Calculated properties

ScFe2Ga in I4/mmm by r²SCAN => magnetic moment per atom 0.0 μB/atom
HfP2O7 in P2_1/c by r²SCAN => E above hull 0.0 meV per atom, E_coh per atom 6.19 eV atom⁻¹, theoretical density 3.96 g/cm3, formation energy per atom including spin-orbit coupling -2.885 eV atom⁻¹ [expt.: HfP2O7 (Pa-3): density 4.278 g/cm³ (X-ray)]
cochromite (CoCr2O4), at 300 K by r2SCAN+U => phonon frequency below which 50% of the heat is carried 86 cm-1, phonon frequency below which 90% of the heat is carried 240 cm-1
monoclinic ZrO2, Ta–Ge defect pair (Ta_{Zr}–Ge_{Zr}) by r²SCAN => binding energy ((Ge_{Zr}–Ta_{Zr})•• formed from Ge_{Zr}• + Ta_{Zr}•, isolated defects minus complex) -0.09 eV, binding energy ((Ge_{Zr}–Ta_{Zr})• formed from Ge_{Zr}× + Ta_{Zr}•, isolated defects minus complex) 0.20 eV, binding energy ((Ge_{Zr}–Ta_{Zr})′ formed from Ge_{Zr}′′ + Ta_{Zr}•, isolated defects minus complex) 0.45 eV
K2SnBr4(100) in C2/m, 12.4 Å film by LDA (remark: doubtful: it includes the strain energy of another functional's geometry) => surface energy 0.2 J m⁻²
Ca2IrPd3Sb4 in P-4m2 by r²SCAN => reflectance trough wavelength 500 nm, R_min at the reflectivity dip 33 %
Y5Mg4 in P6_3/mcm by r²SCAN => Y–Mg nearest-neighbor distance 3.16 Å, shortest Mg–Mg distance 3.36 Å, shortest Y–Y distance 3.36 Å
ZnBeGe2N4 in I-4 by r²SCAN (remark: signs depend on the cell's orientation) => linear electro-optic coefficient r41 0.15 pm/V, linear electro-optic coefficient r63 0.14 pm/V, linear electro-optic coefficient r13 -0.10 pm/V, linear electro-optic coefficient r51 -0.05 pm/V
Sr3ZnIrO6 in C2/c by r2SCAN shifted to the HSE06 gap => n(0) 2.33, high-frequency dielectric constant 5.41, static electronic birefringence 0.448, birefringence at a wavelength of 589 nm 0.282, energy at which direct absorption first reaches 1 per micrometre 1.55 eV, computed E_onset − E_g 0.13 eV
Mg5In2Sn in I4/mmm by r²SCAN => interband ε_2 at 3 eV 8.5, interband ε_2 at 5 eV 1.5
HfFeRuGa in I-4m2 by r²SCAN => E_form -0.4 eV atom⁻¹
Mn2FeS3 in P4/nmm by PBEsol => magnetic moment per atom 0.0 μB/atom
Fe2Ga2AlN5 in I-4m2 by r²SCAN => V/N 11 Å^3/atom
TaCuSi2 in P4/nmm by r²SCAN => magnitude of the Cu quadrupole coupling constant 11.0 MHz, highest-frequency Cu NQR line 5.52 MHz
Sc(NH3)Cl3 in P-1 by r2SCAN+rVV10 shifted to the HSE06 gap => energy at which direct absorption first reaches 1 per micrometre 5.43 eV, computed E_onset − E_g 0.14 eV, energy at which direct absorption first reaches 10 per micrometre 5.58 eV, α_dir(589 nm) 0.00 per μm, theoretical maximum power conversion efficiency of a 0.5 μm thick solar cell from direct absorption 0.0 %
CaThGa3 in Cmcm by r²SCAN => DOS at E_F 0.41 per eV per atom
FeRh2Ir2 in Immm by r²SCAN => V_zz at the Fe nucleus 1.81 ×10²¹ V/m², V_zz at the Rh nucleus 1.72 ×10²¹ V/m², asymmetry parameter η of the Rh EFG tensor 0.52
Sc6Ru3Rh2 in Immm by HSE06 => E_form -0.8 eV atom⁻¹
Ba2PtCuZn6 in R-3m by r2SCAN+SOC => density of states within about 0.2 eV of the Fermi energy 0.501 states/eV per atom
glassy Al40O60, Zn-for-Al substitution (Zn_{Al}) by HSE06 (remark: this method missed its lab check; a learned potential made the glass; only 2 of 6 sites gave a value) => σ of the vertical level E − E_V over sites, q = -1 → 0 0.05 eV
CdTcO4 in C2/c by r²SCAN => average on-site plus induced spin moment μ_s per Tc 0.78 Bohr magnetons
BaSe in P6_3mc by optB88-vdW => computed electronic band gap 2.2 eV [expt.: BaSe (NaCl type, Fm-3m): band gap 3.42 eV (single crystal, 2 K, indirect, X conduction band to Γ valence band)]
R-3m Y2C(0001) on P63/mmc MnSb(10-11) by r2SCAN+rVV10 => ideal work of separation 2.72 J m⁻², d_min (film–substrate) 2.96 Å, contact potential difference -0.69 eV
LiRhP in P4/nmm by r²SCAN => interband ε_2 at 3 eV 9.9, interband ε_2 at 5 eV 6.8
YRhPt2Si2 in P-3m1 by r²SCAN => Y-4d N(E_F) per eV per Y atom 0.38, Rh-4d N(E_F) per eV per Rh atom 0.43, Pt-5d N(E_F) per eV per Pt atom 0.14, Si-3p N(E_F) per eV per Si atom 0.26
Bi3S3O2 in I4/mmm, +2.4% biaxial strain in the (001) plane, other dimensions held by HSE06+D3(BJ) => lowest zone-center optical phonon frequency (negative if imaginary) -67.98 cm-1
Cd2ZnBe7Te10 in C2 by HSE06 => computed min. direct gap 2.78 eV
Ga7P2As5 in Cm, neutral vacant As site (Va_{As}) (site 5 of 5), 28-atom cell, from the pure elements by PET-OMat-S (machine-learned potential) => E_f 2.9 eV
delta-GaSe in P63mc by r2SCAN+rVV10 and r2SCAN => dominant Raman mode frequency 135 cm-1, percentage share of the strongest Raman line in the spectrum's area 75, scattering efficiency of the strongest Raman-active phonon 3900 ×10⁻⁹ per cm per sr, spectrally integrated Raman efficiency (all bands) 5200 ×10⁻⁹ per cm per sr, average high-frequency dielectric constant ε_∞ 6.82 [expt.: GaSe (phase not stated): electronic permittivity 7 (single crystal, optical dielectric constant)]
C5H7ClN2NiO4 in Pna21 by r2SCAN+rVV10 => E_form -0.6 eV atom⁻¹
Ca4BiS2Br in I4/mmm by PBEsol => Debye temperature derived from elastic moduli 295.6 K
NaBa6In2O6 in I4/mmm by a learned potential, harmonic, on a structure that the potential relaxed and DFT didn't => MLIP-predicted lowest ω_opt(Γ) (< 0 if imaginary) 29 cm-1, ω_max(Γ) (MLIP, no LO-TO splitting) 394 cm-1, lowest cell-doubling zone-boundary phonon frequency (MLIP, imaginary modes shown as negative) -11 cm-1, wavenumber of the largest imaginary mode from a machine-learned force field (written as negative, 0 if absent) -11 cm-1, phonon ω_max (MLIP) 398 cm-1